crystal & symmetry & functional & remark & result \\
\hline
ferroelectric lithium metaniobate & - & LAK & - & unit cell volume (hexagonal axes, 30 atoms) 330.1 Å³ \\
In2Ga3AlSbAs5 & Cm & PET-OMat-S (machine-learned potential) & - & unit-cell volume 641.0 Å³; number of formula units Z 2 \\
Y4As3 & R-3m & r2SCAN+rVV10 & - & volume of the conventional unit cell (hexagonal axes, 21 atoms) 557.1 Å³; volume per atom 26.53 Å³ \\
PbCuScS3 & Cmcm & r2SCAN+rVV10 & - & cell volume V 471.6 Å³; number of atoms in the cell 24 \\
Ge6S2SeTe3 & C2/m & PET-MAD-S 1.6 (machine-learned potential) & - & cell volume (24 atoms) 568.4 Å³ \\
Zr2SSeTe2 & Pm & rVV10 & - & unit-cell volume 168.5 Å³; number of formula units Z 1; volume per atom 28.08 Å³ \\
Cs4I3Br & Im-3m & DFT-PBEsol & - & unit cell volume (16 atoms) 708.5 Å³ \\
Ga8As3Sb5 & P3m1 & DFT-PBEsol & - & cell volume (16 atoms) 421.6 Å³ \\
InSnBi & Pnma & DFT-r2SCAN & - & cell volume (Z = 4) 352.6 Å³ \\
U3TiSb5 & P63/mcm & r2SCAN+rVV10 & - & unit cell volume 453.4 Å³; number of formula units Z 2; volume per atom 25.19 Å³ \\
CsNdTe2 & P63/mmc & vdW-DF-cx & - & unit cell volume (Z = 2) 321.0 Å³ \\
Rh2B3 & P63/mmc & PET-OMat-S (machine-learned potential) & - & unit-cell volume 97.30 Å³; number of formula units Z 2; volume per atom 9.730 Å³ \\
CrV3O4 & Fmm2 & r2SCAN+rVV10 & - & unit-cell volume (Z = 4) 312.0 Å³ \\
Ta2Ni2InGa & P-4m2 & DFT-r2SCAN & - & cell volume 98.88 Å³; number of formula units Z 1 \\
Ga6P2As3Sb & P-4m2 & DFT-r2SCAN & - & cell volume (Z = 1) 273.8 Å³; volume per atom 22.81 Å³ \\
high tridymite (silicon(IV) oxide) & - & DFT-PBEsol & - & unit cell volume 205.6 Å³; number of formula units Z 4 \\
Mn4OsSi & P2/m & DFT-PBEsol & doubtful: it relaxed to a cell whose proportions differ from the given one's by over 8% & cell volume V 69.16 Å³; number of atoms in the cell 6 \\
chalcopyrite lithium selenoindate & I-42d & DFT-PBEsol & - & cell volume V (Z = 4) 414.7 Å³ \\
K2H2TeS & Cm & DFT-r2SCAN & - & volume of the unit cell (12 atoms) 305.9 Å³ \\
CuAlNCl & P3m1 & SevenNet-l3i5+D3(BJ) (machine-learned potential) & - & cell volume V (4 atoms) 54.66 Å³ \\
SnPtS2Se2 & P3m1 & PBE+D3(BJ) & - & volume of the unit cell 127.8 Å³; number of atoms in the cell 6 \\
SrCuGe & P63/mmc & DFT-r2SCAN & - & unit cell volume 140.2 Å³; number of formula units Z 2; volume per atom 23.37 Å³ \\
KSc2NbO6 & R3 & DFT-r2SCAN & - & unit cell volume (hexagonal axes, 30 atoms) 384.0 Å³ \\
Ba9Y2Si6O24 & R-3 & DFT-r2SCAN & - & conventional cell volume (hexagonal axes) 1940 Å³; number of formula units Z 3 \\
PbGe5C6 & P3m1 & GFN1-xTB (tight binding) & - & unit-cell volume (Z = 1) 157.6 Å³ \\
HfTi3C4 & Pm-3m & r2SCAN+rVV10 & - & unit-cell volume 85.84 Å³; number of formula units Z 1; volume per atom 10.73 Å³ \\
NbTiC2 & Pmmn & r2SCAN+SOC & - & unit-cell volume 85.70 Å³; number of formula units Z 2 \\
Mn2FePt5 & Cmmm & DFT-r2SCAN & - & unit cell volume 235.2 Å³; number of formula units Z 2 \\
K2CuPCl6 & Fm-3m & SevenNet-l3i5 (machine-learned potential) & - & unit cell volume 980.4 Å³; number of formula units Z 4 \\
Li9B3Sb2 & C2/m & DFT-r2SCAN & - & unit-cell volume 422.5 Å³; number of formula units Z 2; volume per atom 15.09 Å³ \\
Fr2CdSnPo4 & I-42m & r2SCAN+rVV10 & - & volume of the unit cell 681.9 Å³; number of formula units Z 2 \\
α-tungstia & P4/ncc & PET-OMat-S (machine-learned potential) & doubtful & unit cell volume (16 atoms) 229.5 Å³; volume per atom 14.35 Å³ \\